First-principles data

r2SCAN run on tetragonal MgIr2Ga (P4/mmm) finished: unscreened plasma energy of free electrons = 6.85 eV, least unscreened plasma energy over polarisations = 6.61 eV, lowest plasmon = 19.64 eV, sunlight absorbed by an opaque piece = 39 %, daylight through a 10 nm film = 31 %, width of hyperbolic range = 0.00 eV
r2SCAN run on monoclinic Fe2PdPt6 (C2/m) finished: field gradient Vzz (Fe) = -1.43 ×10²¹ V/m², field gradient's asymmetry (Fe) = 0.24, field gradient Vzz (Pd) = -4.25 ×10²¹ V/m², field gradient's asymmetry (Pd) = 0.50, quadrupole coupling size (Pd) = 67.8 MHz, highest NQR line (Pd) = 19.5 MHz
r2SCAN run on cubic Er6Zn23Ge (Fm-3m) finished: volume = 16.7 Å³/atom
LDA run on triclinic SICl (P1) finished: volume = 30.5 Å³/atom